Simulation summary

1. Cu3 Se2 Te2 V1 in Cmm2: r2SCAN calculated smallest direct band-gap energy Eg,dir 1.12 eV, calculated band gap including spin-orbit coupling 0.65 eV
2. CdxZn1−xGeP2 (x = 0.75) in I-42d, random alloy: HSE06 bandgap to the lowest conduction state at the zone-edge wave vector (0.5, 0.5, 0) 1.94 eV, conduction band edge near k = (0.14, 0, 1) relative to the VBM 2.02 eV
3. Mo2 Ta1 Ti1 in C2/m: BEEF-vdW calculated band gap Eg 0.0 eV
4. Rb1 Sc2 Te4 Tl1 in P-6m2: GAM minimum optical phonon frequency ω_min at the Γ point (imaginary modes negative) 26.84 cm-1
5. Ru4 Y1 Zr1 in F-43m: r2SCAN real permittivity ε′ at 633 nm -19, imaginary part of the dielectric constant at a wavelength of 633 nm 57
6. Ba3 O8 Sb2 in R-3m: HSE06 (remark: the crystal is unstable) ΔE for O2 release 2.35 eV per molecule
7. P5 Sc1 Zr4 in I4/mmm: r2SCAN (remark: metallic, and in good metals electrons carry most of the heat) Pugh's ductility index (B/G) 1.66, speed of sound (longitudinal) 6.92 km/s, S-wave velocity VS 4.00 km/s, average sound velocity 4.44 km/s, TD 499 K, κL,min 1.2 W m-1 K-1
8. B3 Nb10 Si3 in Fmm2: r2SCAN (remark: metallic, and in good metals electrons carry most of the heat) Pugh's ductility index (B/G) 1.44, speed of sound (longitudinal) 7.62 km/s, S-wave velocity VS 4.58 km/s, average sound velocity 5.06 km/s, TD 615 K, κL,min 1.6 W m-1 K-1